Simulation summary

## orthorhombic Mo3Sc2O12
r2SCAN, harmonic, at constant volume results
constant-volume heat capacity at 298 K (r2SCAN, harmonic approximation): 314 J/(mol K)

## Al2HfGe (I4/mmm)
r2SCAN, harmonic, at constant volume results
constant-volume heat capacity at 298 K (r2SCAN, harmonic approximation): 91.6 J/(mol K)